Calculated properties

We ran DFT (PBEsol) on Ge$_{2}$LaO$_{24}$Sr$_{7}$V$_{6}$ (R$\bar{3}$m) (remark: the magnetic order is undecided) and found that its total spin moment is 0.00 μB/formula unit.
When Fe$_{10}$Si (C2/m) is calculated with r2SCAN meta-GGA, the total spin moment is 25.20 μB/formula unit.
When CoIrPb$_{2}$ (P4/mmm) is calculated with rSCAN (remark: another spin order may be lower), the total spin moment is 2.00 μB/formula unit.
When Ba$_{3}$Cr$_{2}$O$_{15}$Ti$_{4}$ (C2) is calculated with r2SCAN meta-GGA (remark: another spin order may be lower), the total spin moment is 3.98 μB/formula unit.
When Er$_{3}$Ga$_{4}$Zn$_{7}$ (C2/m) is calculated with r2SCAN meta-GGA (remark: 4f moments left out), the total spin moment is 0.00 μB/formula unit.
We ran DFT-LDA on CrCs$_{4}$Te$_{4}$ (I$\bar{4}$2m) (remark: another spin order may be lower) and found that its total spin moment is 2.00 μB/formula unit.
We ran r2SCAN meta-GGA on La$_{3}$Zn$_{2}$ (P4/mmm) and found that its total spin moment is 0.00 μB/formula unit.
We ran HSE06 hybrid DFT on AlHf$_{2}$N MAX phase and found that its total spin moment is 0.00 μB/formula unit.
When PaSnTc$_{2}$ (Fm$\bar{3}$m) is calculated with r2SCAN meta-GGA, the total spin moment is 0.00 μB/formula unit.
We ran rVV10 on CrRh6Sn (P4/mmm) (remark: another spin order may be lower) and found that its total spin moment is 0.74 μB/formula unit.
We ran r2SCAN meta-GGA on Ir$_{2}$La$_{2}$P$_{3}$Pt$_{2}$ (I$\bar{4}$m2) and found that its total spin moment is 0.00 μB/formula unit.
When S$_{3}$Sr$_{4}$ (P4/mmm) is calculated with r2SCAN meta-GGA (remark: the magnetic order is undecided), the total spin moment is 0.19 μB/formula unit.
When Zr11NbSbTe3 (P1) is calculated with r2SCAN meta-GGA, the total spin moment is 0.00 μB/formula unit.
When Cu$_{3}$GeO$_{4}$ (Cm) is calculated with rVV10, the total spin moment is 1.09 μB/formula unit.
We ran r2SCAN meta-GGA on RuV$_{3}$ (Fm$\bar{3}$m) (remark: the magnetic order is undecided) and found that its total spin moment is 0.00 μB/formula unit.
We ran DFT (PBEsol) on EuNiZnAl2 (Fmm2) (remark: another spin order may be lower) and found that its total spin moment is 6.84 μB/formula unit.